Calculated properties

| crystal | space group | theory | result |
|---|---|---|---|
| YPt9In2 | P4/mmm | r2SCAN | electrons per atom (filled shells, In 5p) 2.0; band centre from the Fermi level (filled shells, In 5p) -4.70 eV |
| Na3PuSe6Y2 | C2/m | r2SCAN+rVV10 | electrons per atom (filled shells, Y 4d) 1.8; electrons per atom (filled shells, Pu 6d) 2.1; electrons per atom (filled shells, Pu 5f) 5.3; band centre from the valence band top (filled shells, Pu 5f) -0.56 eV; electrons per atom (filled shells, Se 4p) 4.8; band centre from the valence band top (filled shells, Se 4p) -2.46 eV |
| Br6CsCuI | P1 | r2SCAN+rVV10 | electrons per atom (filled shells, Br 4p) 5.4; band centre from the valence band top (filled shells, Br 4p) -1.80 eV |
| Li4PdP2S8 | P-1 | r2SCAN | electrons per atom (filled shells, Pd 4d) 8.9; band centre from the valence band top (filled shells, Pd 4d) -2.14 eV; electrons per atom (filled shells, P 3p) 2.8; electrons per atom (filled shells, S 3p) 4.7; band centre from the valence band top (filled shells, S 3p) -2.60 eV |
| Rb2TeSe2 | Imm2 | r2SCAN+rVV10 | electrons per atom (filled shells, Se 4p) 4.9; band centre from the valence band top (filled shells, Se 4p) -2.07 eV |
| B4Fe4Nd | P42/n | r2SCAN | electrons per atom (filled shells, Nd 5d) 2.2; band centre from the Fermi level (filled shells, Nd 5d) -3.54 eV; electrons per atom (filled shells, Fe 3d) 6.7; band centre from the Fermi level (filled shells, Fe 3d) -2.78 eV; electrons per atom (filled shells, B 2p) 2.6; band centre from the Fermi level (filled shells, B 2p) -4.14 eV |
| BaNiRuAs2 | I-4m2 | r2SCAN | electrons per atom (filled shells, Ba 5p) 6.0; band centre from the Fermi level (filled shells, Ba 5p) -14.22 eV; electrons per atom (filled shells, Ni 3d) 8.9; band centre from the Fermi level (filled shells, Ni 3d) -2.35 eV; electrons per atom (filled shells, Ru 4d) 7.5; band centre from the Fermi level (filled shells, Ru 4d) -2.95 eV |
| RbCa2PuCl8 | P2/m | r2SCAN+U | electrons per atom (filled shells, Rb 4p) 6.0; band centre from the valence band top (filled shells, Rb 4p) -9.40 eV; electrons per atom (filled shells, Pu 6d) 1.7; electrons per atom (filled shells, Pu 5f) 5.2; band centre from the valence band top (filled shells, Pu 5f) -0.68 eV; electrons per atom (filled shells, Cl 3p) 5.6 |
| ScHfGe4 | Amm2 | r2SCAN | electrons per atom (filled shells, Ge 4p) 2.8; band centre from the Fermi level (filled shells, Ge 4p) -3.44 eV |
| LiCrAl6 | P4/mmm | r2SCAN | electrons per atom (filled shells, Cr 3d) 5.3; band centre from the Fermi level (filled shells, Cr 3d) -2.12 eV; electrons per atom (filled shells, Al 3p) 2.3; band centre from the Fermi level (filled shells, Al 3p) -4.07 eV |
| ScWMn4 | F-43m | r2SCAN | electrons per atom (filled shells, Sc 3d) 1.9; band centre from the Fermi level (filled shells, Sc 3d) -1.94 eV; electrons per atom (filled shells, W 5d) 5.3; band centre from the Fermi level (filled shells, W 5d) -1.72 eV; electrons per atom (filled shells, Mn 3d) 5.7; band centre from the Fermi level (filled shells, Mn 3d) -2.83 eV |
| C7H3CdNO4 | P21/c | r2SCAN+rVV10 | electrons per atom (filled shells, N 2p) 3.6; band centre from the valence band top (filled shells, N 2p) -4.19 eV; electrons per atom (filled shells, H 1s) 0.7; band centre from the valence band top (filled shells, H 1s) -5.98 eV |
| MnO3Sc | P21/c | r2SCAN+U | electrons per atom (filled shells, Mn 3d) 4.9; band centre from the valence band top (filled shells, Mn 3d) -3.97 eV; electrons per atom (filled shells, Sc 3d) 1.2; band centre from the valence band top (filled shells, Sc 3d) -3.94 eV; electrons per atom (filled shells, O 2p) 5.0; band centre from the valence band top (filled shells, O 2p) -3.64 eV |
| HgO6TeZr | P-31c | r2SCAN | electrons per atom (filled shells, Te 5p) 1.2; band centre from the valence band top (filled shells, Te 5p) -5.35 eV; electrons per atom (filled shells, O 2p) 5.0; band centre from the valence band top (filled shells, O 2p) -2.42 eV |
| AuNa5O2Se | P4/mmm | r2SCAN | electrons per atom (filled shells, Au 5d) 9.4; band centre from the valence band top (filled shells, Au 5d) -3.13 eV; electrons per atom (filled shells, O 2p) 5.3; band centre from the valence band top (filled shells, O 2p) -2.17 eV; electrons per atom (filled shells, Se 4p) 5.3; band centre from the valence band top (filled shells, Se 4p) -1.09 eV |
| BaPdGa3 | I4mm | r2SCAN | electrons per atom (filled shells, Ba 5p) 5.9; band centre from the Fermi level (filled shells, Ba 5p) -13.27 eV; electrons per atom (filled shells, Pd 4d) 9.3; band centre from the Fermi level (filled shells, Pd 4d) -3.14 eV; electrons per atom (filled shells, Ga 4s) 1.2; band centre from the Fermi level (filled shells, Ga 4s) -5.95 eV |